Task: estimate the r2SCAN+rVV10 result for Ce1 Cs1 Hg1 S3 (Cmcm, orthorhombic).
Answer: cell volume V (Z = 4) 714.0 Å³ and volume per atom 29.75 Å³